Calculated properties

Formula; Symmetry; System; Method; Result
Cu₁₁Ga₃; Pm, No. 6; In incorporated on the Ga sublattice (site 1 of 2), 1-in-6 replacement; rVV10; near-Fermi-level density of states (DOS, window half-width ≈ 0.4 eV) 0.300 states/eV per atom
Ag₂AlGaSSe₃; P1, No. 1; -; PET-OMAD-S (machine-learned potential); lowest zone-centre optic mode frequency (negative when imaginary) 24.04 1/cm